Simulation summary

With PBEsol, we obtain for CoPtCuAl3 [P4mm] a cell volume V of 76.99 Å³ and a number of atoms in the cell of 6.

With r²SCAN+rVV10, we obtain for RbCo2Sb2 [I4/mmm] a cell volume V of 249.4 Å³, a number of formula units Z of 2 and a volume per atom of 24.94 Å³.

With PET-OMAD-S (machine-learned potential), we obtain for hafnium titanate [P4/nbm] a cell volume V (12 atoms) of 122.9 Å³.

Calculations on Y2Ni8SiGe [Immm] with PET-MAD-S 1.6 (machine-learned potential) yield a cell volume V (24 atoms) of 324.1 Å³.

With rev-vdW-DF2, we obtain for W2VSnS8 [Imm2] a cell volume V (Z = 2) of 454.6 Å³.

With PBEsol, we obtain for Hf6CuAs2 [P-62m] a cell volume V (Z = 1) of 166.6 Å³.

With mBEEF, we obtain for TiNi2Al [P4/mmm] a cell volume V of 50.01 Å³ and a number of atoms in the cell of 4.

With rVV10, we obtain for AcHClI [R3m] a cell volume V (hexagonal axes) of 343.1 Å³ and a number of formula units Z of 3.